{"formula": "antifluorite Be2B", "sg": "Fm-3m", "xc": "AM05", "cell volume V [Å³]": 94.44, "number of atoms in the cell": 12, "volume per atom [Å³]": 7.870}
{"formula": "MgNiFe4O8", "sg": "R3m", "xc": "PET-OMat-S (machine-learned potential)", "cell volume (hexagonal axes) [Å³]": 463.9, "number of atoms in the cell": 42}
{"formula": "ordered GaP₀.₅Sb₀.₅", "sg": "R3m", "xc": "SevenNet-0 (machine-learned potential)", "cell volume (hexagonal axes, 12 atoms) [Å³]": 298.2}
{"formula": "WMoTe₄", "sg": "R3m", "xc": "r2SCAN+rVV10", "unit-cell volume (hexagonal axes) [Å³]": 465.6, "number of formula units Z": 3}
{"formula": "Fr₅OsO₆", "sg": "C2/m", "xc": "DFT-r2SCAN", "unit cell volume [Å³]": 564.2, "number of formula units Z": 2}
{"formula": "Sr2ZnCoO4", "sg": "P21/c", "xc": "r2SCAN+U", "volume of the unit cell [Å³]": 440.3, "number of formula units Z": 4}
{"formula": "wurtzite mercury(II) selenide", "xc": "PET-OMat-S (machine-learned potential)", "volume of the conventional unit cell [Å³]": 123.5, "number of atoms in the cell": 4, "volume per atom [Å³]": 30.87}
{"formula": "ScRu₂RhB₂", "sg": "Cmmm", "xc": "DFT-r2SCAN", "cell volume (Z = 2) [Å³]": 150.5}
{"formula": "cubic perovskite RbVF₃", "xc": "PET-OMat-S (machine-learned potential)", "volume of the unit cell [Å³]": 77.89, "number of formula units Z": 1}
{"formula": "CsNdS₂", "sg": "P6₃/mmc", "xc": "DFT-r2SCAN", "unit cell volume (8 atoms) [Å³]": 251.1}
{"formula": "Cs₂Hf(BO₃)₂", "sg": "R3̄m", "xc": "r2SCAN+rVV10", "cell volume V (hexagonal axes, 33 atoms) [Å³]": 502.9, "volume per atom [Å³]": 15.24}
{"formula": "K₂PtS₂", "sg": "Cmc2₁", "xc": "DFT-PBEsol", "volume of the unit cell [Å³]": 486.8, "number of atoms in the cell": 20}